Compound & Symmetry & Case & Theory & Result \\
\hline
monoclinic CaGe$_4$O$_9$ & C2, monoclinic & 300 K & DFT (r2SCAN) & κ-weighted median phonon group velocity for transport along the least conductive direction 2.5 km/s; median lifetime of phonons carrying heat along the worst-conducting direction 9.2 ps \\
orthorhombic LuSeO$_3$Cl & Pnma, orthorhombic & 600 K & DFT (r2SCAN) & κ-weighted median phonon group velocity for transport along the least conductive direction 1.5 km/s; median lifetime of phonons carrying heat along the worst-conducting direction 4.2 ps \\
Rb2SiAs2 & Ibam & at 600 K & r2SCAN+rVV10 & κ-weighted median phonon group velocity for transport along the least conductive direction 1.3 km/s; median lifetime of phonons carrying heat along the worst-conducting direction 2.9 ps \\
Mo2Si4O7(PO4)4 & P-1 & at 300 K & r2SCAN+U & median group velocity v$_g$ of the heat carriers in the direction of maximum thermal conductivity 2.5 km/s \\
orthorhombic Tm$_2$BaO$_4$ & Pnma, orthorhombic & 600 K & DFT (r2SCAN) & κ-weighted median phonon group velocity for transport along the least conductive direction 2.1 km/s; median lifetime of phonons carrying heat along the worst-conducting direction 12 ps \\
orthorhombic Y$_2$TeSe$_2$ & Immm, orthorhombic & 600 K & r2SCAN+rVV10 & κ-weighted median phonon group velocity for transport along the least conductive direction 1.6 km/s; median lifetime of phonons carrying heat along the worst-conducting direction 7.9 ps \\
monoclinic Al$_2$Se$_2$S & C2/m, monoclinic & 300 K & r2SCAN+rVV10 & median group velocity v$_g$ of the heat carriers in the direction of maximum thermal conductivity 2.3 km/s; κ-weighted median phonon lifetime for transport along the most conductive direction 9.2 ps \\
tetragonal Cu$_3$Sr$_2$O$_4$Br$_2$ & I4/mmm, tetragonal & 600 K & DFT (r2SCAN) & median group velocity v$_g$ of the heat carriers in the direction of maximum thermal conductivity 2.0 km/s; κ-weighted median phonon lifetime for transport along the most conductive direction 1.9 ps \\
orthorhombic MgRb$_2$Te$_2$ & Ibam, orthorhombic & 300 K & r2SCAN+rVV10 & median group velocity v$_g$ of the heat carriers in the direction of maximum thermal conductivity 1.1 km/s; κ-weighted median phonon lifetime for transport along the most conductive direction 6.1 ps \\
monoclinic Ti$_6$Rb$_2$O$_{13}$ & C2/m, monoclinic & 300 K & DFT (r2SCAN) & median group velocity v$_g$ of the heat carriers in the direction of maximum thermal conductivity 2.5 km/s; κ-weighted median phonon lifetime for transport along the most conductive direction 4.6 ps \\
rhombohedral ScNb$_3$P$_6$O$_{24}$ & R3, rhombohedral & 300 K & DFT (r2SCAN) & median phonon group velocity (heat-carrying modes) 2.6 km/s \\
O'3-NiNaO$_2$ & C2/m, monoclinic & 600 K & r2SCAN+U & median group velocity v$_g$ of the heat carriers in the direction of maximum thermal conductivity 3.2 km/s; κ-weighted median phonon lifetime for transport along the most conductive direction 1.5 ps \\
hexagonal Ca$_3$CoC$_3$N$_3$ & P6$_3$/m, hexagonal & 300 K & DFT (r2SCAN) & median phonon group velocity (heat-carrying modes) 2.9 km/s \\
monoclinic GeSbP & Pm, monoclinic & 600 K & r2SCAN+rVV10 & median group velocity v$_g$ of the heat carriers in the direction of maximum thermal conductivity 1.8 km/s; κ-weighted median phonon lifetime for transport along the most conductive direction 19 ps \\
hexagonal MgCsCl$_3$ & P6$_3$/mmc, hexagonal & 300 K & r2SCAN+rVV10 & κ-weighted median phonon group velocity for transport along the least conductive direction 1.4 km/s; median lifetime of phonons carrying heat along the worst-conducting direction 5.8 ps \\
rhombohedral Ni$_5$O$_8$ & R$\bar{3}$m, rhombohedral & 600 K & r2SCAN+U & median group velocity v$_g$ of the heat carriers in the direction of maximum thermal conductivity 3.4 km/s; κ-weighted median phonon lifetime for transport along the most conductive direction 6.1 ps \\
orthorhombic Ga$_2$BaTe$_2$S$_2$ & Cccm, orthorhombic & 600 K & r2SCAN+rVV10 & median group velocity v$_g$ of the heat carriers in the direction of maximum thermal conductivity 1.4 km/s; κ-weighted median phonon lifetime for transport along the most conductive direction 3.2 ps \\
monoclinic Cr$_5$KS$_8$ & C2/m, monoclinic & 600 K & DFT (r2SCAN) & median group velocity v$_g$ of the heat carriers in the direction of maximum thermal conductivity 2.1 km/s; κ-weighted median phonon lifetime for transport along the most conductive direction 1.7 ps \\
orthorhombic ZnCa$_2$O$_3$ & Cmc2$_1$, orthorhombic & 600 K & DFT (r2SCAN) & median group velocity v$_g$ of the heat carriers in the direction of maximum thermal conductivity 3.0 km/s; κ-weighted median phonon lifetime for transport along the most conductive direction 4.6 ps \\
CaCrP2O7 & P-1 & at 600 K & r2SCAN+U & median group velocity v$_g$ of the heat carriers in the direction of maximum thermal conductivity 2.5 km/s; κ-weighted median phonon lifetime for transport along the most conductive direction 1.4 ps \\
orthorhombic CrLiCl$_4$ & Imma, orthorhombic & 300 K & r2SCAN+U & median group velocity v$_g$ of the heat carriers in the direction of maximum thermal conductivity 2.5 km/s; κ-weighted median phonon lifetime for transport along the most conductive direction 4.5 ps \\
tetragonal AgYOTe & P4/nmm, tetragonal & 300 K & DFT (r2SCAN) & κ-weighted median phonon group velocity for transport along the least conductive direction 1.6 km/s; median lifetime of phonons carrying heat along the worst-conducting direction 7.9 ps \\
trigonal MnS$_2$ & P$\bar{3}$m1, trigonal & 300 K & r2SCAN+rVV10 & median group velocity v$_g$ of the heat carriers in the direction of maximum thermal conductivity 2.8 km/s; κ-weighted median phonon lifetime for transport along the most conductive direction 18 ps \\
LiSr2NH2 & Pnma & at 300 K & DFT (r2SCAN) & median group velocity v$_g$ of the heat carriers in the direction of maximum thermal conductivity 2.2 km/s; κ-weighted median phonon lifetime for transport along the most conductive direction 9.3 ps \\
tetragonal Al$_2$BaTe$_4$ & P4/nbm, tetragonal & 300 K & r2SCAN+rVV10 & median group velocity v$_g$ of the heat carriers in the direction of maximum thermal conductivity 1.3 km/s; κ-weighted median phonon lifetime for transport along the most conductive direction 15 ps \\
α-Ga$_4$GeO$_8$ & C2/m, monoclinic & 600 K & DFT (r2SCAN) & median group velocity v$_g$ of the heat carriers in the direction of maximum thermal conductivity 2.8 km/s; κ-weighted median phonon lifetime for transport along the most conductive direction 3.4 ps \\
monoclinic Mg$_3$MnO$_8$B$_2$ & C2/m, monoclinic & 600 K & r2SCAN+U & κ-weighted median phonon group velocity for transport along the least conductive direction 3.3 km/s; median lifetime of phonons carrying heat along the worst-conducting direction 5.0 ps \\
SbSiTe3 & R-3 & at 300 K & r2SCAN+rVV10 & κ-weighted median phonon group velocity for transport along the least conductive direction 0.94 km/s; median lifetime of phonons carrying heat along the worst-conducting direction 47 ps \\
tetragonal AgSrSeF & P4/nmm, tetragonal & 300 K & DFT (r2SCAN) & κ-weighted median phonon group velocity for transport along the least conductive direction 2.1 km/s; median lifetime of phonons carrying heat along the worst-conducting direction 9.1 ps \\
rhombohedral MoO$_2$ & R3m, rhombohedral & 300 K & r2SCAN+U+rVV10 & κ-weighted median phonon group velocity for transport along the least conductive direction 1.8 km/s; median lifetime of phonons carrying heat along the worst-conducting direction 36 ps \\
hexagonal MgAs$_2$O$_6$ & P6$_3$/mcm, hexagonal & 300 K & DFT (r2SCAN) & κ-weighted median phonon group velocity for transport along the least conductive direction 5.0 km/s; median lifetime of phonons carrying heat along the worst-conducting direction 6.2 ps \\
monoclinic NiP$_2$O$_6$ & C2/c, monoclinic & 600 K & r2SCAN+U & median group velocity v$_g$ of the heat carriers in the direction of maximum thermal conductivity 3.1 km/s; κ-weighted median phonon lifetime for transport along the most conductive direction 0.89 ps \\